First-principles data

Q: What does PBE+D3 give for Cs2AuInBr6 (space group Fm-3m, #225)?
A: The unit cell volume (Z = 4) is 1379 Å³.

Q: What does GGA-PBEsol give for Sn3SiGe4 (space group Amm2, #38)?
A: The unit cell volume is 428.0 Å³, the number of formula units Z is 2 and the volume per atom is 26.75 Å³.

Task: estimate the DFT-LDA result for anatase TiO2 (space group I41/amd).
Answer: unit cell volume (Z = 4) 132.5 Å³

Q: What does optB86b-vdW give for Sc2SBr2 (space group R-3m, #166)?
A: The unit cell volume (hexagonal axes, 15 atoms) is 338.0 Å³.